DFT results

1. Na8SeO3 (space group Pm-3m): PET-OMAD-S (machine-learned potential) (remark: doubtful: the cell and its end members may not have kept one structure) mixing energy relative to Na2Se and Na2O in the Fm-3m structure 91.64 meV per atom